{"compound": "trigonal CoTaTe2", "space_group": "P3m1, #156", "system": "hole-type charge carriers", "method": "HSE06 + spin-orbit coupling", "Seebeck coefficient S at T = 900 K and doping concentration 1e+18 cm⁻³ [μV K⁻¹]": 141, "Seebeck coefficient S at T = 900 K and doping concentration 1e+19 cm⁻³ [μV K⁻¹]": 352, "Seebeck coefficient S at T = 900 K and doping concentration 1e+20 cm⁻³ [μV K⁻¹]": 265, "Seebeck coefficient S at T = 900 K and doping concentration 1e+21 cm⁻³ [μV K⁻¹]": 93}
{"compound": "CaF2-type cobalt disilicide", "system": "under biaxial strain of +3% in the (110) plane, other dimensions fixed", "method": "r²SCAN+rVV10", "N(E) within ~0.2 eV of E_F [states/eV per atom]": 0.348, "average v_F [10⁵ m/s]": 7.387, "Drude plasma energy ħω_p averaged over directions [eV]": 6.287, "product of resistivity and electron mean free path, averaged over directions [10⁻¹⁶ Ω m²]": 9.678, "strain energy E_s [meV atom⁻¹]": 29.73, "average in-plane stress (tensile positive) [GPa]": 11.74, "experiment": "unstrained CoSi2 (Fm-3m): plasma energy = 5.8 eV (optical)"}
{"compound": "tetragonal Mn2Fe3Zn", "space_group": "P4/mmm, #123", "method": "r2SCAN", "principal EFG component V_zz at the Mn site [×10²¹ V/m²]": -2.22, "manganese electric field gradient (EFG) asymmetry parameter": 0.00, "Mn quadrupolar coupling constant C_Q (absolute value) [MHz]": 17.7, "highest nuclear quadrupole resonance frequency of manganese [MHz]": 5.31, "principal EFG component V_zz at the Zn site [×10²¹ V/m²]": -3.15, "zinc electric field gradient (EFG) asymmetry parameter": 0.00}
{"compound": "hexagonal La4MnOSe6", "space_group": "P63mc, #186", "method": "r2SCAN", "mean net atomic charge of La from Bader analysis [e]": 1.91, "mean net atomic charge of Mn from Bader analysis [e]": 1.12, "mean net atomic charge of O from Bader analysis [e]": -1.38, "mean net atomic charge of Se from Bader analysis [e]": -1.23}
{"compound": "cubic AgS2(001) slab", "space_group": "Pa-3, #205", "system": "thickness t = 6.1 Å", "method": "BEEF-vdW", "work function Φ [eV]": 5.5}
{"compound": "tetragonal Mg3SnTe4", "space_group": "I-42m, #121", "method": "r²SCAN+rVV10", "mean energy of the filled tellurium 5p states measured from the valence band edge [eV]": -2.84}
{"compound": "orthorhombic ScHfPd2Al4", "space_group": "Amm2, #38", "method": "r2SCAN", "elastic constant C11 [GPa]": 179, "elastic constant C12 [GPa]": 106, "elastic constant C13 [GPa]": 80.6, "elastic constant C22 [GPa]": 232, "elastic constant C23 [GPa]": 67.1, "elastic constant C33 [GPa]": 245}
{"compound": "tetragonal CuPd2O3", "space_group": "P42/mmc, #131", "system": "temperature: 300", "method": "Boltzmann equation in PET-MAD, on a structure that the potential relaxed and DFT didn't", "isotropic average of the lattice thermal conductivity κ_l at room temperature from MLP-based BTE calculations [W/m-K]": 31.06, "κ_L along the highest-κ_L direction (BTE, MLIP, 300 K) [W/m-K]": 37.87, "lattice contribution to the thermal conductivity at room temperature, minimized over direction (Boltzmann equation, ML interatomic potential) [W/m-K]": 27.65, "MLIP-based Boltzmann-transport lattice thermal conductivity anisotropy (highest/lowest direction) at room temperature": 1.37, "orientation-averaged phonon thermal conductivity at room temperature excluding phonon-isotope scattering (BTE with MLIP force constants) [W/m-K]": 32.31, "phonon ⟨Γ/ω⟩ at room temperature (MLIP, BTE) [%]": 0.95}
{"compound": "orthorhombic HfMn6Al6", "space_group": "Imm2, #44", "method": "r2SCAN", "distance between nearest manganese atoms [Å]": 2.48, "NN Mn–Al separation [Å]": 2.57, "NN Hf–Al separation [Å]": 2.93}
{"compound": "Si0.5Ge0.5/Si0.90625Sn0.09375 on Si0.90625Sn0.09375(001)", "method": "HSE06 + spin-orbit coupling", "band offset CBM(second layer) − CBM(first layer) [eV]": -0.252, "band offset VBM(first layer) − VBM(second layer) [eV]": 0.131, "calculated band gap E_g of the first layer [eV]": 0.974}
{"compound": "tetragonal SrCa5Zn4", "space_group": "P4/mmm, #123", "method": "r2SCAN", "NN Ca–Zn separation [Å]": 3.15, "distance between nearest strontium atoms [Å]": 3.71}
{"compound": "hexagonal Hf4BiAsP2", "space_group": "P-6m2, #187", "method": "r2SCAN", "real dielectric function ε_1(633 nm)": 3.9, "Im(ε) at 633 nm": 16}
{"compound": "orthorhombic CdBeSe2", "space_group": "Pna21, #33", "system": "point defect Be_i, optimal growth conditions for forming the defect", "method": "r²SCAN with HSE06 band edges", "remark": "further charges may be stable", "E_form at the VBM (q = +2) [eV]": -0.55, "E_form at the VBM (q = +1) [eV]": 1.25, "E_form at the VBM (q = 0) [eV]": 3.84, "E_form at the VBM (q = -1) [eV]": 6.35, "E_form at the VBM (q = -2) [eV]": 9.28, "E_form at the VBM (q = -3) [eV]": 12.94}
{"compound": "tetragonal RbLi2AsSe4", "space_group": "I-42m, #121", "method": "r²SCAN+rVV10 shifted to the HSE06 gap", "refractive index n (λ → ∞)": 2.26, "ε_∞": 5.10, "index of refraction at 589 nm": 2.43, "birefringence Δn at long wavelengths": 0.054, "birefringence value (Δn) at λ = 589 nm": 0.066, "lowest photon energy with direct absorption coefficient α_dir ≥ 1 μm⁻¹ [eV]": 2.73}
{"compound": "orthorhombic PtSiS", "space_group": "Pbca, #61", "method": "r²SCAN+rVV10", "E_f [eV/atom]": -0.8}
{"compound": "orthorhombic PuOBr2", "space_group": "Immm, #71", "method": "r²SCAN+rVV10", "NN Pu–O separation [Å]": 2.05, "NN Pu–Br separation [Å]": 2.87}